Calculated properties

## CrB (111) (Cmcm) covered by Cu3Sn (001) (Pmmn)
r2SCAN+rVV10 results
work of separation: 2.31 J m-2
d_min (film–substrate): 2.04 Å
contact potential difference V_CPD: -0.44 eV

## TaV4W [F-43m]
DFT-HSE06 results
V/N: 14.3 Å3/atom

## amorphous Si0.8Ta0.2O1.8N0.2 on GaN
r2SCAN with hybrid band edges results
remark: a learned potential made the glass; this method failed a lab check: barrier for electrons
conduction-edge offset (Si0.8Ta0.2O1.8N0.2 relative to GaN): 2.796 eV

## tetragonal CdSSeZn [P-4m2, No. 115]
DFT-PBEsol results
ΔHf: -0.66 eV atom⁻¹

## Hg3S2F2 [I213]
DFT-r2SCAN results
inverse volume compressibility: 39.6 GPa

## orthorhombic AlCsHg2S4 [I222, No. 23]
DFT-HSE06 results
calculated band-gap energy: 2.81 eV

## rhombohedral CoLaO3 [R-3c, No. 167], (0001)-plane biaxial strain: +1%
PET-OMat-S (machine-learned potential) results
ΔE vs. the undeformed cell: 1.376 meV per atom
mean biaxial stress (tension positive): 1.887 GPa

## orthorhombic O5TaV [Pnma, No. 62], neutral vanadium monovacancy, in the vanadium-rich limit
DFT-r2SCAN results
formation energy: 12.57 eV

## triclinic Br8Cd2MnTl [P-1, No. 2]
r2SCAN+U+rVV10 results
saturation magnetization: 0.13 T

## Sr2Sc2Ge2O [I4/mmm]
DFT-r2SCAN results
volume-normalised absorption cross-section of a small spherical particle in water over 400–700 nm: 15 μm²/μm³
volume-normalised absorption cross-section of a small spherical particle in water over 700–1350 nm: 5.0 μm²/μm³

## CoMnFeS4 [P4122]
DFT-r2SCAN results
local magnetic moment on Co: -2.05 μ_B
local magnetic moment on Mn: 3.64 μ_B
local magnetic moment on Fe: 3.45 μ_B

## tetragonal Ga2MgRu4Sc [P4/mmm, No. 123]
r2SCAN + SOC results
Sc orbital moment for magnetization along the c axis: -0.001 μ_B
mL(Sc) with spins along the a direction: -0.003 μ_B

## rhombohedral NTi3(10-10) surface [R-3c, No. 167], d_slab = 4.4 Å
DFT-HSE06 results
vacuum work function: 3.26 eV

## baddeleyite (O2Zr)
DFT-r2SCAN results
remark: without LO-TO splitting
maximum zone-center phonon frequency (no LO-TO splitting): 748 1/cm
lab value: highest zone-centre phonon = 757 cm⁻¹ (monoclinic, highest Raman-active mode, Raman spectroscopy)

## Ruddlesden-Popper Ba2O4Sn
r2SCANh results
calculated band-gap energy: 4.37 eV

## Ca2Rh3Pt [R-3m]
DFT-r2SCAN results
bulk modulus B: 141 GPa

## NaAcTc2O8 [I-4]
DFT-HSE06 results
highest Tc on-site moment magnitude within atom-centered spheres: 0.43 μ_B

## zircon-type HfO4Si, O monovacancy neighboring an O monovacancy
DFT-r2SCAN results
binding energy of the complex (positive if bound) for (V_O–V_O)^4+ from V_O^2+ + V_O^2+: 0.94 eV
binding energy of the complex (positive if bound) for (V_O–V_O)^2+ from V_O^0 + V_O^2+: 1.05 eV
binding energy of the complex (positive if bound) for (V_O–V_O)^+ from V_O^0 + V_O^+: 1.19 eV
binding energy of the complex (positive if bound) for (V_O–V_O)^0 from V_O^0 + V_O^0: 0.20 eV
binding energy of the complex (positive if bound) for (V_O–V_O)^2- from V_O^2- + V_O^0: 0.65 eV
binding energy of the complex (positive if bound) for (V_O–V_O)^3- from V_O^2- + V_O^-: 0.48 eV

## stannite Cu2ZnSiS4 [I-42m], Fe on Zn's site, in the growth that favours it most
r2SCAN with HSE06 band edges results
remark: further charges may be stable
formation energy (charge +1, Fermi level at VBM): -0.37 eV
formation energy (charge 0, Fermi level at VBM): -0.08 eV
formation energy (charge -1, Fermi level at VBM): 1.96 eV

## tetragonal As3Ca2Ni4Sb [P-4m2, No. 115]
DFT-r2SCAN results
Im ε_inter at ħω = 0.5 eV: 67
Im ε_inter at ħω = 0.75 eV: 42
Im ε_inter at ħω = 1 eV: 29
Im ε_inter at ħω = 1.25 eV: 19
Im ε_inter at ħω = 1.5 eV: 12
Im ε_inter at ħω = 2 eV: 8.2

## tetragonal AsLa3P2 [I4/mmm, No. 139]
r2SCAN+rVV10 results
Im ε_inter at ħω = 3 eV: 7.6
Im ε_inter at ħω = 5 eV: 7.0

## tetragonal Cu2GaInS4 [I-42m, No. 121]
HSE06 + SOC results
intrinsic a-axis thermopower at 900 K: -470 μV/K
undoped thermopower at 900 K with ∇T along c: -463 μV/K

## ThSi2-type Si2Y [I4_1/amd, No. 141]
DFT-HSE06 results
density of states within about 0.2 eV of the Fermi energy: 0.272 states/eV per atom

## cubic K4NaO12U3 [Im-3m, No. 229]
DFT-r2SCAN results
N_6d(EF) of U in states/(eV·U atom): 0.012
N_5f(EF) of U in states/(eV·U atom): 0.53
N_2p(EF) of O in states/(eV·O atom): 0.65

## orthorhombic FeH8Mg2Na2 [Pbam, No. 55], hole transport
r2SCAN + SOC results
remark: The holes are so heavy that they may hop rather than move in bands, which the calculation assumes
peak thermoelectric power factor per relaxation time at 300 K: 5.2 ×10¹⁰ W/(m K² s)
peak thermoelectric power factor per relaxation time at 600 K: 6.4 ×10¹⁰ W/(m K² s)
peak thermoelectric power factor per relaxation time at 900 K: 7.8 ×10¹⁰ W/(m K² s)

## Ga2AsP covered by amorphous Tb0.9Hf0.1O1.55
dielectric-dependent PBE0 results
remark: a learned potential made the glass; this method failed its lab check; 4f levels left out
calculated band-gap energy of the gate insulator: 5.707 eV

## Sr2Au [Pnnm], +1.2% biaxial strain in the (010) plane
DFT-PBEsol results
frequency of the lowest Γ-point optical mode (negative values denote imaginary frequencies): 34.04 1/cm

## triclinic C8H12S4 [P-1, No. 2]
HSE06+D3 results
remark: doubtful
hole eff. mass (directional harmonic avg.): 2.231 m₀

## GaInO3 II, Ga monovacancy
r2SCAN with HSE06 band edges results
(3+/2+) thermodynamic transition level above the valence band edge: 0.76 eV
(3+/2+) thermodynamic transition level below the conduction band edge: 2.52 eV
(2+/+) thermodynamic transition level above the valence band edge: 0.78 eV
(2+/+) thermodynamic transition level below the conduction band edge: 2.50 eV
(+/0) thermodynamic transition level above the valence band edge: 1.60 eV
(+/0) thermodynamic transition level below the conduction band edge: 1.68 eV

## cubic Ga4Ni4Y3 [I-43m, No. 217]
DFT-r2SCAN results
CIELAB lightness L*: 76
a*: 7
b* value: 5
CIE 1976 a,b chroma: 8

## tetragonal BMg3N3 [P4/mmm, No. 123], (100)-plane biaxial strain: -0.75%
SOGGA11 results
remark: without LO-TO splitting
maximum zone-center phonon frequency (no LO-TO splitting): 1753 1/cm

## alpha-Al2O3 [R-3c, No. 167], Zr-on-Al substitution neighboring a C-on-Al substitution
PBE0 results
remark: C_Al–Zr_Al(-2) has rearranged away from the named sites; the host may rearrange around C_Al–Zr_Al(-2); C_Al–Zr_Al(-3) has rearranged away from the named sites; the host may rearrange around C_Al–Zr_Al(-3)
(2-/3-) thermodynamic transition level above the valence band edge: 6.28 eV